First-principles data

Calculations on Mg2Mo5N9Zn2 (space group P-6m2) with r²SCAN yield a net magnetization of 0.00 μB/atom. Calculations on tetragonal BiBrO (space group P4/nmm) with HSE06 with spin-orbit coupling yield a calculated bandgap of 2.69 eV. Experimentally, BiBrO (P4/nmm) has a band gap of 2.87 eV. With GGA-PBEsol, we obtain for 20 µm of 4H-B2AsP, doped to 7e15 cm⁻³ an energy relative to the constituent binaries of 24.9 meV atom⁻¹. With r2SCAN+D4, we obtain for Cl3Li6N (space group R-3) a D_calc of 1.75 g/cm³ and an E_hull (compound itself excluded from the hull) of 33 meV atom⁻¹.